{"formula": "Au", "sg": "Fm-3m", "xc": "MACE-MPA-0 (machine-learned potential)", "unit cell volume [Å³]": 72.33, "number of atoms in the cell": 4}
{"formula": "Ag₃B", "sg": "P6₃22, hexagonal", "xc": "OFR2", "unit cell volume (Z = 2) [Å³]": 121.5}
{"formula": "Ho₂(BF₄)₃F₃", "sg": "R3c, rhombohedral", "xc": "HSE", "cell volume V (hexagonal axes, 120 atoms) [Å³]": 1584}
{"formula": "La₂NiZnO₆", "sg": "C2/m, monoclinic", "xc": "GGA-PBEsol", "volume of the conventional unit cell (20 atoms) [Å³]": 226.5, "volume per atom [Å³]": 11.33}
{"formula": "CsMgBiBr6", "sg": "P312", "xc": "GGA-PBEsol", "cell volume (Z = 1) [Å³]": 354.8}
{"formula": "MoSSe", "sg": "P3̄m1, trigonal", "xc": "optB88-vdW", "conventional cell volume (6 atoms) [Å³]": 120.2}
{"formula": "TaZr₃C₂N₂", "sg": "Cmmm, orthorhombic", "xc": "AM05", "unit-cell volume [Å³]": 188.1, "number of formula units Z": 2}
{"formula": "Y₃BSe₂", "sg": "Fddd, orthorhombic", "xc": "r²SCAN", "cell volume V [Å³]": 2181, "number of atoms in the cell": 96, "volume per atom [Å³]": 22.72}
{"formula": "SnNbSe₂", "sg": "P6₃/mmc, hexagonal", "xc": "r²SCAN", "unit-cell volume [Å³]": 189.6, "number of formula units Z": 2}
{"formula": "CdZn₂Se₂Te", "sg": "P3m1, trigonal", "xc": "HSE", "unit-cell volume (12 atoms) [Å³]": 323.5}
{"formula": "Mn₄VPtC₂", "sg": "Immm, orthorhombic", "xc": "MACE-MPA-0 (machine-learned potential)", "remark": "doubtful: it relaxed to a cell whose proportions differ from the given one's by over 8%", "cell volume [Å³]": 167.7, "number of atoms in the cell": 16}
{"formula": "double perovskite La₂NiRuO₆", "xc": "r²SCAN", "cell volume V [Å³]": 246.3, "number of atoms in the cell": 20}
{"formula": "HfSi₂O₆", "sg": "C222, orthorhombic", "xc": "MACE-MPA-0 (machine-learned potential)", "unit cell volume (Z = 2) [Å³]": 307.6}
{"formula": "LaAlSi", "sg": "P6̄m2, hexagonal", "xc": "HISS", "unit cell volume (3 atoms) [Å³]": 68.23}
{"formula": "LaOH", "sg": "R3̄m, rhombohedral", "xc": "r2SCAN+D3(BJ)", "unit cell volume (hexagonal axes, Z = 6) [Å³]": 280.0, "volume per atom [Å³]": 15.55}
{"formula": "BaSrV4Mo2O16", "sg": "C2/m", "xc": "GGA-PBEsol", "volume of the unit cell [Å³]": 730.7, "number of formula units Z": 2, "volume per atom [Å³]": 15.22}
{"formula": "Sn₂Ge₅Si", "sg": "Aem2, orthorhombic", "xc": "LDA", "volume of the unit cell [Å³]": 793.6, "number of formula units Z": 4, "volume per atom [Å³]": 24.80}
{"formula": "NbMo₂W", "sg": "Ama2, orthorhombic", "xc": "r²SCAN", "unit cell volume [Å³]": 264.0, "number of formula units Z": 4}
{"formula": "Pt₉CdIn₂", "sg": "P3̄m1, trigonal", "xc": "GGA-PBEsol", "unit cell volume (Z = 1) [Å³]": 190.3}
{"formula": "BaPt", "sg": "P6₃/mmc, hexagonal", "xc": "r²SCAN", "unit cell volume (8 atoms) [Å³]": 306.5}
{"formula": "ordered Hf₀.₅Ti₀.₅Ta₂O₄N₂", "sg": "P2₁, monoclinic", "xc": "HSE", "unit cell volume (36 atoms) [Å³]": 381.2}
{"formula": "ordered LiZn₀.₅Cd₀.₅InSe₃", "sg": "P1, triclinic", "xc": "r²SCAN", "cell volume (12 atoms) [Å³]": 312.4}
{"formula": "Pb₁₆FeZr₁₅O₄₈", "sg": "P1, triclinic", "xc": "r²SCAN", "unit cell volume (80 atoms) [Å³]": 1152}
{"formula": "WRu", "sg": "Pmma, orthorhombic", "xc": "r²SCAN", "cell volume V (4 atoms) [Å³]": 58.88}